- Nb12MnAl3 in Pmmm: r2SCAN + SOC magnetic anisotropy energy (MAE) 0.057 meV per magnetic atom
- La2MgFe2 in Cmmm: r2SCAN + SOC magnetic anisotropy energy (MAE) 0.10 meV per magnetic atom, magnetic hardness parameter κ 1.48, theoretical maximum energy product 29 kJ/m³, spin-only magnetisation 0.38 T
- V4Fe3Ru in P4/mmm: r2SCAN + SOC magnetic anisotropy energy (MAE) -0.0047 meV per magnetic atom, spin-only magnetisation 0.38 T